First-principles data

crystal & symmetry & case & method & static refractive index in the independent-particle approximation & independent-particle birefringence Δn in the long-wavelength limit & experiment \\
\hline
Cs2Sn2O3 & I4/mmm & gap: G0W0, wavelength: 589, thickness: 500 & r2SCAN+rVV10 with independent particles and G0W0's gap, at long wavelengths & 1.97 & 0.008 & - \\
As₂O₃ (arsenious oxide) & Fdd2, orthorhombic & gap: HSE06, wavelength: 589, thickness: 500 & r2SCAN+rVV10 with independent particles and HSE06's gap, at long wavelengths & 1.89 & 0.124 & As2O3 (claudetite, P21/c): size of the birefringence 0.14 (greatest minus least index); As2O3 (isotropic, octahedral form, Fd-3m): refractive index 1.755 (at 589 nm, made by sublimation) \\
MoTeSe & P6̄m2, hexagonal & gap: HSE06, wavelength: 589, thickness: 500 & r2SCAN+rVV10 with independent particles and HSE06's gap, at long wavelengths & 3.85 & 0.818 & - \\
LiAuS & Cmme & gap: HSE06, wavelength: 589, thickness: 500 & r2SCAN+rVV10 with independent particles and HSE06's gap, at long wavelengths & 2.51 & 0.339 & - \\
LuAlSe₃ & Pnma, orthorhombic & gap: HSE06, wavelength: 589, thickness: 500 & r2SCAN+rVV10 with independent particles and HSE06's gap, at long wavelengths & 2.39 & 0.094 & - \\
chalcopyrite In₀.₅Ga₀.₅P & - & gap: HSE06, wavelength: 589, thickness: 500 & r2SCAN+rVV10 with independent particles and HSE06's gap, at long wavelengths & 3.01 & 0.021 & - \\